Ir4Si5 (P21/m)
functional: HSE06+SOC
ni(300 K): 5.5e+21 per cm³
ni(600 K): 5.5e+21 per cm³
ni(900 K): 5.5e+21 per cm³

CaBiCuS₃ (P2₁/m)
functional: r2SCAN+SOC
remark: The undoped crystal's own electrons and holes change the coefficient by 10 μV/K or more up to 10¹⁹ per cm³ at 600 K and up to 10²⁰ at 900 K, and the second set's often at heavier doping and lower temperature too. Those values, of which some even have their sign reversed, hang on the gap, and on giving electrons and holes the same relaxation time. r2SCAN usually makes a gap too narrow. HSE06 gives these bands a gap of 1.22 eV
ni(300 K): 1.3e+15 per cm³
ni(600 K): 8.9e+17 per cm³
ni(900 K): 9.9e+18 per cm³

AgHg₂InS₄ (I4̄2m)
functional: HSE06+SOC
ni(600 K): 2.8e+15 per cm³
ni(900 K): 1.1e+17 per cm³

Mg4CdTe5 (P3m1)
functional: r2SCAN+SOC
ni(900 K): 1.2e+14 per cm³